First-principles data

r²SCAN gives orthorhombic Ni3IrZn4 (space group Pmmm) an electronic density of states at the Fermi level N(E_F) of 0.27 per eV per atom.
r²SCAN gives tetragonal LiBiCu2O4 (space group P4/nmm) an E_hull of 8 meV/atom, an atomization energy per atom of 4.06 eV atom⁻¹, a calculated density of 6.78 g/cm3 and a formation energy with SOC of -1.134 eV atom⁻¹.
r²SCAN gives tetragonal SrMnSbF (space group P4/nmm) a ∂E_g/∂p of -19.4 meV/GPa, a computed V(dE_g/dV) of 0.95 eV, a computed volume deformation potential of the minimum direct band gap of 1.02 eV, a logarithmic volume derivative of the magnetic moment of 0.25 and a K of 49.3 GPa.
r²SCAN+rVV10 gives triclinic C5H7CdCl2N3O3 (space group P-1) an E(VB) − E(VB−1) of 0.32 eV.
a learned potential predicts that melt-quenched amorphous (SiO2)0.802(Al2O3)0.198 has a mass density (ρ) of 2.356 g/cm3, a number density of 70.480 atoms/nm³ and a mean coordination of the cations of 4.064.
HSE06+D3 gives cubic helium (He) (space group Pm-3n) (remark: doubtful: two programs disagree under rVV10) a calculated density of 0.184 g/cm3, a ⟨d_NN⟩ of 3.404 angstrom, a length of lattice vector a of 6.614 angstrom and a first-shell ⟨d⟩ at the He site of 3.811 angstrom.
LDA gives orthorhombic Ti2Ni (space group Cmcm) (remark: doubtful: it includes the strain energy of another functional's geometry) a formation energy of -0.28 eV atom⁻¹. In experiments on Ti2Ni (Fd-3m), the formation enthalpy is -20 kcal/mol (298 K).
r²SCAN gives rhombohedral Zr2FeNiSb2 (space group R3m) a bulk modulus K of 139 GPa.
r²SCAN gives rhombohedral Ca2RhCu3 (space group R-3m) an elongation ratio of the Wulff shape of 1.09, a Wulff shape flatness of 1, a percentage of total facet area from the dominant form in the equilibrium morphology of 18 %, a weighted surface energy of the Wulff shape of 1.08 J/m^2, a formation energy of a 5 nm nanoparticle of -0.120 eV atom⁻¹ and a particle sphericity from the Wulff construction of 0.98.
r²SCAN gives cubic WCr2 (space group Fd-3m) a formation energy of 0.27 eV atom⁻¹.
r²SCAN predicts that tetragonal VPd6Au (space group P4/mmm) has a ρλ figure of merit along the worst transport axis of 19.9 ×10⁻¹⁶ Ω m².
r²SCAN + SOC gives Cs2LiGaBi2 (space group Ibam) a r²SCAN bandgap including SOC of 0.00 eV.
r²SCAN gives orthorhombic BaYAuS3 (space group Cmcm) a r2SCAN E_g w/o SOC of 1.95 eV.
r²SCAN gives tetragonal Zr4IrCu (space group I422) a ρλ figure of merit along the worst transport axis of 19.6 ×10⁻¹⁶ Ω m².
LDA predicts that tetragonal hydrogen (H) (space group I4/mmm) (under an applied pressure of 1 GPa) has an average volume per atom of 6.7 A^3/atom.
r²SCAN predicts that a (001)-oriented surface of monoclinic La3YTi2O10 (space group Pm) has a γ_surf of 0.45 J/m^2.
r²SCAN predicts that AgCuCdSiSe4 (space group I-4) has a net magnetization of 0.00 Bohr magnetons per atom.
r²SCAN gives a neutral Pt vacancy (V_Pt) (site 2 of 5) in tetragonal RuPt14Pd (space group P4/mmm) (cell size N_atoms = 32) a mean outward displacement of first-shell atoms from the defect site of -0.064 angstrom and a max. displacement of host atoms of 0.073 angstrom.
r²SCAN + SOC predicts that conduction electrons in alpha-stannous pyrophosphate (space group P2_1/c) has a (PF/τ)_max (300 K) of 8.6 ×10¹⁰ W/(m K² s), a (PF/τ)_max (600 K) of 24 ×10¹⁰ W/(m K² s) and a (PF/τ)_max (900 K) of 36 ×10¹⁰ W/(m K² s).
r²SCAN+rVV10 predicts that F-43m NiMnSb(111) on R3m MoS2(0001) has a closest atomic contact across the interface of 2.34 angstrom and an interface dipole potential of -1.35 eV.
r²SCAN shifted to the HSE06 gap gives Ag2Ga2TeS3 (space group C2) a real part of the refractive index at 589 nm with the electric field 16° off the a axis of 2.81, a n (E ∥ b, λ = 589 nm) of 2.92 and a refractive index at 44° from [001] at a wavelength of 589 nm of 2.93.
r²SCAN+rVV10 predicts that monoclinic K2LaSmSe4 (space group P2/m) has an E(VB) − E(VB−1) of 0.00 eV.
HSE06 gives orthorhombic InGa2AlAs4 (space group Amm2) (under uniaxial strain of -1% in the [100] direction) a computed smallest direct gap of 1.117 eV, an E(ε) − E(0) of 0.826 meV/atom and a stress along the uniaxial loading direction (positive for tension) of -1.095 GPa.
PBEsol gives rhombohedral CuSiPS (space group R3m) (at the lattice parameters of CuSiAsS) a threshold energy for strong absorption (10 per micrometer) of 1.832 eV, a reflectance at 589 nm of 34.98 %, a refractive index at 589 nm of 3.768, an imaginary part of the refractive index at 589 nm of 0.670, a refractive index at 193 nm of 1.892 and an imaginary part of the refractive index at 193 nm of 2.217.
r²SCAN predicts that monoclinic Sc2V3O8 (space group C2/m) has a formation energy of -3.12 eV atom⁻¹.
r²SCAN+rVV10 gives a random substitutional alloy of Ge(Se0.1095S0.8905)2 (space group I-42d) a mean first-shell distance R for Ge–Se pairs of 2.35 angstrom and a mean first-shell distance R for Ge–S pairs of 2.23 angstrom.
r²SCAN predicts that tetragonal PrTiGe (space group P4/nmm) has a nearest-neighbour Ti–Ge distance of 2.73 angstrom and a nearest-neighbour Pr–Ge distance of 3.11 angstrom.
r²SCAN+rVV10 shifted to the HSE06 gap predicts that orthorhombic Sr3GeAs4 (space group Pnma) has a long-wavelength refractive index of 3.50, an electronic contribution to the dielectric constant of 12.3, a refractive index at 589 nm of 4.02, a birefringence in the long-wavelength limit of 0.653, a birefringence value (Δn) at λ = 589 nm of 0.550 and an optical absorption edge at 1 μm⁻¹ (direct transitions only) of 1.23 eV.
r²SCAN predicts that orthorhombic Co4Al3Ge (space group Pmmm) has an elastic stiffness C44 of 99.2 GPa, an elastic stiffness C55 of 138 GPa and an elastic stiffness C66 of 134 GPa.
HSE06+D3 predicts that trigonal HgInTeI (space group P3m1) (-1.6% (0001) biaxial strain) has a CBM effective mass of 0.15 m_0.
r²SCAN+rVV10 predicts that rhombohedral Y2PdTe (space group R-3m) has a Te 5p PDOS per atom integrated over occupied states of 4.6 and an occupied Te 5p band center relative to the Fermi level of -3.66 eV.
SCAN+rVV10 predicts that Ba2SrCaO4 (space group P4/mmm) has a formation energy of -2.92 eV atom⁻¹.